## BiSn4S5 (space group No. 79)
r2SCAN+rVV10 results
remark: elastically unstable
density: 5.64 g/cm^3

## amorphous GeSbTe (atomic ratio Ge:Sb:Te = 30:18:52)
r2SCAN+rVV10 results
remark: a learned potential made the glass
density: 5.68 g/cm^3

## amorphous AsSeS (atomic ratio As:Se:S = 45:35:20)
r2SCAN+rVV10 results
remark: a learned potential made the glass
density: 4.02 g/cm^3

## SnWO4 (space group No. 15)
r2SCAN+rVV10 results
density: 7.10 g/cm^3
energy relative to competing phases: 87 meV/atom
cohesive energy Ec: 5.86 eV/atom

## HfRuTaO7 (space group No. 14)
r2SCAN+rVV10 results
density: 8.43 g/cm^3
energy relative to competing phases: 30 meV/atom
cohesive energy Ec: 6.77 eV/atom

## MgTa4N3 (space group No. 194)
r2SCAN results
density: 12.98 g/cm^3
energy relative to competing phases: 147 meV/atom
cohesive energy Ec: 6.95 eV/atom
total DOS at the Fermi energy: 0.49 per eV per atom

## Cu2ZnIn2S5 (space group No. 20)
r2SCAN+rVV10 results
density: 4.70 g/cm^3
energy relative to competing phases: 3 meV/atom
cohesive energy Ec: 3.75 eV/atom

## LaGa4Al2 (space group No. 71)
r2SCAN results
density: 5.51 g/cm^3

## NaMn6O8(PO4) (space group No. 142)
r2SCAN+U results
density: 4.55 g/cm^3
energy relative to competing phases: 6 meV/atom

## ScAlN2 (space group No. 33)
r2SCAN results
density: 3.43 g/cm^3
energy relative to competing phases: 176 meV/atom
cohesive energy Ec: 6.03 eV/atom

## Co7Al (space group Fm-3m)
r2SCAN results
density: 8.216 g/cm^3
mean nearest-neighbour distance: 2.504 angstrom
a-axis length: 7.083 angstrom
mean bond length between the Co site and its 12 nearest neighbours: 2.504 angstrom

## amorphous In–Ga–Zn–O (17.8 at.% In, 16.6 at.% Ga, 7 at.% Zn and 58.6 at.% O)
r2SCAN+rVV10 results
remark: a learned potential made the glass
density: 6.047 g/cm^3
Young's modulus of elasticity: 103.596 GPa
mean cation coordination number: 4.907
mean nearest-neighbour bond distance: 2.031 angstrom
ΔE_form: -1.835 eV/atom

## B3 BeSe
r2SCAN results
density: 4.25 g/cm^3
energy relative to competing phases: -939 meV/atom
cohesive energy Ec: 4.10 eV/atom
experimental value: density 4.315 g/cm³ (sphalerite), cohesive energy 3.76 eV per atom (heats of formation)

## PbSn3Te4 (space group Pm-3m)
r2SCAN+rVV10 results
density: 6.88 g/cm^3
energy relative to competing phases: 5 meV/atom
cohesive energy Ec: 3.27 eV/atom

## (CH8N5)(C4N5) (space group P21)
r2SCAN results
density: 1.43 g/cm^3
energy relative to competing phases: 287 meV/atom
cohesive energy Ec: 4.44 eV/atom

## InCu2Sb (space group P4/mmm)
r2SCAN results
density: 7.706 g/cm^3
mean nearest-neighbour distance: 2.694 angstrom
a-axis length: 3.809 angstrom
c: 5.401 angstrom
mean bond length between the Cu site and its 6 nearest neighbours: 2.696 angstrom

## Dy2AuBi4 (space group No. 115)
r2SCAN+rVV10 results
density: 11.49 g/cm^3
energy relative to competing phases: 57 meV/atom
total DOS at the Fermi energy: 0.42 per eV per atom